[mBEEF] ZrIrGe (P-6m2): volume of the conventional unit cell = 49.34 Å³, number of formula units Z = 1
[EAM (force field)] Ta2WFe (P4/mmm): volume of the conventional unit cell (Z = 1) = 61.63 Å³, volume per atom = 15.41 Å³